Simulation summary

| crystal | theory | remark | static relative permittivity |
|---|---|---|---|
| glassy 37La₂O₃-63HfO₂ (mol%) | r²SCAN | a learned potential made the glass | 21.476 |
| glassy 67TiO₂-33SiO₂ (mol%) | r²SCAN | a learned potential made the glass | 14.458 |
| glassy 38.9B₂O₃-52.8GeO₂-8.3SiO₂ (mol%) | r²SCAN | a learned potential made the glass | 4.226 |
| glassy Sb₂₄As₁₈Se₅₈ | r²SCAN | a learned potential made the glass | 18.389 |
| amorphous P5Se70Te25 | r2SCAN+rVV10 | a learned potential made the glass | 18.3 |
| glassy 43B₂O₃-51.9SiO₂-5.2Al₂O₃ (mol%) | r²SCAN | a learned potential made the glass | 3.733 |
| glassy B₀.₄₃Al₀.₃₃Si₀.₂₄O₀.₆₄₈N₀.₆₄₈ | r²SCAN | a learned potential made the glass | 6.96 |
| glassy 71SiO₂-14.8B₂O₃-14.2Al₂O₃ (mol%) | r²SCAN | a learned potential made the glass | 4.254 |